saltonseaite (K3NaMnCl6) (R-3c); r2SCAN+U+rVV10; 1D u_rms(K) at 298 K 0.147 Å; 1D u_rms(Na) at 298 K 0.154 Å; 1D u_rms(Mn) at 298 K 0.118 Å; 1D u_rms(Cl) at 298 K 0.137 Å
Ti2NP (R3m); r²SCAN (remark: doubtful); phonon-induced electrical resistivity parallel to the basal plane at 300 K 21.55 μΩ·cm; phonon contribution to the c-axis resistivity at 300 K 27.54 μΩ·cm; electron-phonon coupling parameter 0.089; mean free path of electrons at 300 K 28.32 nm
monoclinic AlNbO4 (C2/m), interstitial Nb; HSE06; (+2/+1) double donor level above the valence band 3.70 eV; (+2/+1) double donor level below the conduction band 0.97 eV; (+1/0) donor level above the valence band 4.11 eV; (+1/0) donor level below the conduction band 0.56 eV
trigonal BaSb2Sr2 (P-3m1); r2SCAN+SOC (remark: The undoped crystal's own electrons and holes change the coefficient by 10 μV/K or more up to 10¹⁸ per cm³ at 900 K, and the second set's often at heavier doping and lower temperature too. Those values hang on the gap, and on giving electrons and holes the same relaxation time. r2SCAN usually makes a gap too narrow. HSE06 gives these bands a gap of 1.58 eV); relaxation-time-normalized electrical conductivity of the undoped crystal at 900 K 0.0022 ×10¹⁸ per Ω m s
orthorhombic SbSc4Se2 (Cmcm); r²SCAN; ρλ product along the least favorable axis 42.5 ×10⁻¹⁶ Ω m²
tetragonal Al3FeRu4 (P4/mmm), uniaxial strain ε = -2.25% along [001]; r2SCAN+SOC; magnetic moment per atom 0.00 μ_B/atom
tetragonal AgNiY2 (P4/mmm); r²SCAN; Vzz(Y) -0.26 ×10²¹ V/m²; quadrupole asymmetry parameter for yttrium 0.00; Vzz(Ni) 0.60 ×10²¹ V/m²; quadrupole asymmetry parameter for nickel 0.00; absolute value of eQV_zz/h at the nickel nucleus 2.37 MHz; highest NQR transition frequency for Ni 1.18 MHz
monoclinic Ge2HfO6 (C2/c), Mn(Hf) center; HSE06; (0/−1) acceptor level above the valence band 2.36 eV; (0/−1) acceptor level below the conduction band 3.60 eV; (−1/−2) double acceptor level above the valence band 4.00 eV; (−1/−2) double acceptor level below the conduction band 1.97 eV